When NiN2Se2 (C2/m) is calculated with r2SCAN+rVV10, the energy above hull (E_hull) is 43 meV/atom, the cohesive energy (E_coh) is 4.16 eV/atom and the crystal density is 4.08 g/cm3.

When CuNd2O4 (Cmce) is calculated with r2SCAN (remark: 4f levels left out), the energy above hull (E_hull) is 48 meV/atom, the crystal density is 7.54 g/cm3 and the net magnetic moment excluding 4f moments is 0.00 μB per formula unit. Measurements on CuNd2O4 (tetragonal, I4/mmm) find a density of 7.3 g/cm³.

We ran r2SCAN on Ba2In(OH)7 (C2/c) and found that its energy above hull (E_hull) is 0.0 meV/atom, its cohesive energy (E_coh) is 4.23 eV/atom and its crystal density is 4.28 g/cm3.

When PaGa2Cl8 (C2/m) is calculated with r2SCAN+rVV10, the energy above hull (E_hull) is 46 meV/atom, the cohesive energy (E_coh) is 3.81 eV/atom, the crystal density is 3.57 g/cm3 and the formation energy per atom including spin-orbit coupling is -1.681 eV/atom.

When columbite-(Mn) (Nb2MnO6) is calculated with r2SCAN+U, the energy above hull (E_hull) is 0.0 meV/atom and the crystal density is 5.26 g/cm3. Measurements on it find a density of 5.28 g/cm³ (manganocolumbite).

We ran r2SCAN+rVV10 on InTl3Na2Br6 (C2/m) and found that its energy above hull (E_hull) is 41 meV/atom, its cohesive energy (E_coh) is 2.90 eV/atom, its crystal density is 5.39 g/cm3 and its formation energy per atom including spin-orbit coupling is -1.115 eV/atom.

We ran r2SCAN+U+rVV10 on KNa2MnCl6 (P1) and found that its energy above hull (E_hull) is 69 meV/atom and its crystal density is 2.31 g/cm3.

When YAg2ScSe4 (P2/m) is calculated with r2SCAN, the energy above hull (E_hull) is 49 meV/atom, the cohesive energy (E_coh) is 4.31 eV/atom and the crystal density is 5.97 g/cm3.

We ran r2SCAN+rVV10 on BaLaAgS3 (C2/m) and found that its energy above hull (E_hull) is 37 meV/atom, its cohesive energy (E_coh) is 5.06 eV/atom and its crystal density is 5.06 g/cm3.

We ran r2SCAN on CaNa2F4 (I41/amd) and found that its energy above hull (E_hull) is 49 meV/atom, its cohesive energy (E_coh) is 4.56 eV/atom and its crystal density is 3.00 g/cm3.

We ran r2SCAN+rVV10 on Tl4Ta2Se11 (P-1) and found that its energy above hull (E_hull) is 0.0 meV/atom, its cohesive energy (E_coh) is 3.84 eV/atom, its crystal density is 7.11 g/cm3 and its formation energy per atom including spin-orbit coupling is -0.527 eV/atom.

We ran r2SCAN+rVV10 on cinnabar-type HgO and found that its energy above hull (E_hull) is 0.0 meV/atom, its cohesive energy (E_coh) is 2.24 eV/atom, its crystal density is 11.21 g/cm3 and its formation energy per atom including spin-orbit coupling is -0.445 eV/atom. In experiments on HgO (P3221), the density is 11.14 g/cm³ (trigonal) and the formation enthalpy is -89.54 kJ/mol (red hexagonal). In experiments on HgO (Pnma), the cohesive energy is 400 kJ/mol (heats of formation).